Calculated properties

Task: estimate the r2SCAN meta-GGA result for In3Pd12Y [No. 123].
Answer: mean Bader charge on yttrium atoms 1.73 e, mean Bader charge on palladium atoms -0.36 e and mean Bader charge on indium atoms 0.85 e

Q: What does r2SCAN+D3(BJ) give for CB4Cl6O [R3m] (+3% shear strain between [11-20] and [0001])?
A: The theoretical energy gap is 4.47 eV.